Calculated properties

Calculations on Rb2Ni3Se4 in Fddd with HSE06 hybrid DFT yield a total magnetic moment per formula unit of 0.00 μB.
Calculations on MnPd3 in P4/mmm with r2SCAN meta-GGA yield a total magnetic moment per formula unit of 0.00 μB.